Calculated properties

Calculations on amorphous Hf0.6Zr0.28Ti0.12O2 with r²SCAN+rVV10 (remark: a learned potential made the glass) yield a mass per unit volume of 7.75 g/cc.
Calculations on Cu2BiInSe4 (space group #121) with r2SCAN meta-GGA yield a strong-absorption edge at α = 10 × 10⁴ cm⁻¹ of 1.469 eV, a R(589 nm) of 36.24 %, a refractive index n (λ = 589 nm) of 3.518, a k (589 nm) of 1.288, a refractive index n (λ = 193 nm) of 1.549 and a k (193 nm) of 1.525.
With HSE06 hybrid DFT, we obtain for the F_i–F_i pair in 4H-SiC (remark: the host may rearrange around F_i–F_i(+2)) a binding energy (Fermi energy at the valence band edge, positive if bound) of 1.38 eV.
Calculations on the Zn0.6875Cd0.3125Se0.8125Te0.1875/Zn0.3125Cd0.6875S0.625Te0.375 heterojunction on InP(001) with HSE06+SOC yield an electron barrier from the first layer into the second layer of -0.129 eV, a hole barrier from the first layer into the second layer of -0.257 eV and a calculated band gap E_g of the first layer of 1.674 eV.
With r2SCAN meta-GGA, we obtain for a slab cut parallel to the (101) plane of Sc2ZrGa2 (slab thickness of about 12 Å, indexed in the ordered cell, Ga atoms nearest the surface replaced with In) a DOS within ~0.2 eV of E_F of 1.026 states/eV per atom.
Calculations on Rb2SeI4 (space group I4/mmm) (on the lattice of K2SeI4) with optB88-vdW (remark: without LO-TO splitting) yield a top zone-centre optical mode of 141 cm-1.
With HSE06 hybrid DFT, we obtain for Rb3Mn4F12 (space group #229) a size of the largest magnetic moment inside any manganese atomic sphere of 4.11 μB.
With r2SCAN meta-GGA, we obtain for pyrochlore Sc2Si2O7 (space group #227) an EFG tensor eigenvalue V_zz for Sc of -6.27 ×10²¹ V/m², a η of the EFG at Sc of 0.00, an abs(C_Q) for Sc of 33.3 MHz, a Sc NQR frequency ν_NQR (highest line) of 7.14 MHz, an EFG tensor eigenvalue V_zz for Si of 0.29 ×10²¹ V/m² and a η of the EFG at Si of 0.00.
With HSE06+SOC, we obtain for conduction electrons in BaAg2SnSe3S (space group #1) an absolute Seebeck coefficient S(T = 300 K) at doping level N = 1e+18 cm⁻³ of -331 μV K⁻¹, an absolute Seebeck coefficient S(T = 300 K) at doping level N = 1e+19 cm⁻³ of -150 μV K⁻¹ and an absolute Seebeck coefficient S(T = 300 K) at doping level N = 1e+20 cm⁻³ of -42 μV K⁻¹.
Calculations on RbNaAs2O6 (space group #15) with r2SCAN meta-GGA yield a hole effective mass at 4° from the a* axis of 9.1 mₑ, a hole effective mass m_h* at 4° from [001] of 18 mₑ and a b-axis hole effective mass of 40 mₑ.
With r²SCAN+rVV10, we obtain for CsICl2 (space group R-3m) an electron eff. mass (ab plane) of 4.5 mₑ and an electron effective mass along the c axis of 0.50 mₑ.
Calculations on Sr2InF7 (space group #14) with r2SCAN meta-GGA yield an electronic contribution to the dielectric constant of 2.33, an ε_ionic of 5.70, a real part of the refractive index of 1.53, a birefringence magnitude of 0.009, a reflectance in the transparent region below the gap of 0.043 and an electronic polarizability α_e of 10.2 Å³ per formula unit.
Calculations on HoPt2In (space group P63/mmc) with r2SCAN meta-GGA yield a density of electronic states at ε_F of 0.54 per eV per atom.
With r2SCAN meta-GGA, we obtain for LiInS2 (space group #156) an enthalpy of formation of -1.1 eV atom⁻¹.
With r²SCAN+U, we obtain for CuMnIrO6 (space group #15) a ΔE_hull of 79 meV/atom, a theoretical density of 7.41 g/cc and a heat of formation with spin-orbit effects included of -1.111 eV atom⁻¹.
With r2SCAN meta-GGA, we obtain for CuZrSnS4 (space group #74) a C11 of 119 GPa, a C12 of 38.9 GPa, a C13 of 45.7 GPa, a C22 of 116 GPa, a C23 of 65.9 GPa and a C33 of 120 GPa.
With revTPSS, we obtain for CaIrRuGe2 (space group I-4m2) a DOS within ~0.2 eV of E_F of 0.501 states/eV per atom.
Calculations on KCoSbF6 (space group #143) with r²SCAN+U yield a density of states effective mass for electrons of 8.7 mₑ, an electron effective density of states (Nc) at room temperature of 6.4e+20 cm^-3, an energy separation to the next conduction band of the same spin of 0.76 eV, an absolute energy difference between the majority- and minority-spin conduction band edges of 0.91 eV, a valence-band hole effective mass of 4.8 mₑ and a hole density-of-states effective mass of 6.6 mₑ.
Calculations on C13H20Br2N4Ni (space group P-1) with r²SCAN+rVV10 yield an EFG tensor eigenvalue V_zz for Ni of -5.15 ×10²¹ V/m², a η of the EFG at Ni of 0.42, an abs(C_Q) for Ni of 20.2 MHz and a Ni NQR frequency ν_NQR (highest line) of 10.4 MHz.
Calculations on Cu2SnTe3(010) (Imm2) on an AlInP2(001) (P-4m2) [zincblende (100)] substrate with r²SCAN+rVV10 yield a d_min (film–substrate) of 2.23 Å and an interface dipole barrier of -0.218 eV.
Calculations on Sc2MoS (space group #166) with r2SCAN meta-GGA (remark: doubtful: the cell is unstable against strain in DFT) yield a bulk modulus B of 102 GPa.
With r2SCAN meta-GGA, we obtain for KCuO (space group I4/mmm) an elastic shear modulus of 15.3 GPa, a tensile modulus of 40.1 GPa, a Poisson's ratio (μ) of 0.31, a theoretical density of 3.36 g/cc, an inverse volume compressibility of 35.4 GPa and a Ranganathan–Ostoja-Starzewski anisotropy index of 1.1. In the lab, KCuO (KAgO type, I-4m2) shows a density of 3.27 g/cm³ (directly measured density).
Calculations on NaP3O8 (space group C2/m) with DD-r²SCANH yield a calculated band-gap energy of 9.1 eV.
With r2SCAN meta-GGA, we obtain for Zr2Co3Sn (space group #194) a 4d orbital population per Zr atom (occupied states) of 3.2, a Zr 4d-band center vs. E_F (occupied states) of -2.24 eV, a 3d orbital population per Co atom (occupied states) of 7.7, a Co 3d-band center vs. E_F (occupied states) of -2.72 eV, a 5s orbital population per Sn atom (occupied states) of 1.3 and a Sn 5s-band center vs. E_F (occupied states) of -8.67 eV.